| compound | space group | functional | interlayer spacing in the crystal [Å] | shortest interlayer contact [Å] |
|---|---|---|---|---|
| monoclinic LiSn(NH2)3 | P2_1/c | r2SCAN+rVV10 | 5.65 | 2.20 |
| orthorhombic Lu(OH)2Cl | Pnma | r2SCAN+rVV10 | 6.28 | 2.44 |